Calculated properties

Within r²SCAN, Sn5Ti6 [#194] is found to have a heat of formation of -0.40 eV per atom.
The point defect Fe_Mg in HgMg2S3 [#43] (site at 0 0 0, multiplicity 8, Wyckoff letter a) was studied in r2SCAN with HSE06 band edges, where its number of unpaired electrons per defect of charge +1 equals 5 and its number of unpaired electrons per defect of charge 0 equals 4.